Simulation summary

[DFT-PBEsol] La2TiFeO6 in Fm-3m: conventional cell volume (Z = 4) = 475.4 Å³
[DFT-PBEsol] CrFePd6 in P4/mmm: unit-cell volume (Z = 1) = 112.5 Å³
[DFT-r2SCAN] Li4CrFe3O8 in P2/m: unit cell volume = 143.6 Å³, number of formula units Z = 1
[DFT-PBE] H3B7O6S3 in R3: unit-cell volume (hexagonal axes, Z = 3) = 1803 Å³
[DFT (LDA)] CaPdAlGe in R3m: conventional cell volume (hexagonal axes) = 236.7 Å³, number of formula units Z = 3, volume per atom = 19.73 Å³
[rVV10] CH3Cl in P21/c: unit cell volume = 242.1 Å³, number of formula units Z = 4, volume per atom = 12.10 Å³
[r²SCAN+D4] Ga3Al3P4N2 in P3m1: cell volume V = 200.7 Å³, number of formula units Z = 1
[DFT-r2SCAN] Pb2HgWO6 in P-1: volume of the conventional unit cell = 378.4 Å³, number of formula units Z = 2, volume per atom = 18.92 Å³
[r²SCAN+rVV10] Hg5Se4S in P3m1: conventional cell volume = 566.4 Å³, number of formula units Z = 2
[r²SCAN+D3(BJ)] In4BiSb3 in I4mm: unit-cell volume = 469.4 Å³, number of atoms in the cell = 16, volume per atom = 29.34 Å³
[DFT-r2SCAN] Y2ScN3 in Pnma: cell volume (24 atoms) = 329.8 Å³
[r²SCAN+rVV10] BiScO4 in Cmmm: unit-cell volume (12 atoms) = 153.5 Å³, volume per atom = 12.79 Å³
[r²SCAN+rVV10] La6GeAs3P2 in C2/m: unit cell volume (24 atoms) = 695.0 Å³, volume per atom = 28.96 Å³
[DFT-r2SCAN] rutile tungsten dioxide in P42/mnm: cell volume = 65.94 Å³, number of atoms in the cell = 6, volume per atom = 10.99 Å³
[DFT-r2SCAN] Zr2Ti6Mn6Fe9Be in R-3m: unit cell volume (hexagonal axes) = 998.6 Å³, number of formula units Z = 3, volume per atom = 13.87 Å³
[DFT-r2SCAN] Mn3Sn in Pm-3m (remark: not the ground state): volume of the unit cell = 66.72 Å³, number of formula units Z = 1